[r2SCAN+rVV10 with HSE06 band edges] SrCa2P2 in P-3m1, calcium-site manganese (MnCa), in the growth that favours it most: formation energy with Fermi level at valence band top (charge -1) = 2.99 eV
[r2SCAN with HSE06 band edges] IrSbAs in P21/c, arsenic vacancy (VAs), in the growth that favours it most (remark: further charges may be stable): formation energy with Fermi level at valence band top (charge 0) = 2.80 eV, formation energy with Fermi level at valence band top (charge -1) = 2.93 eV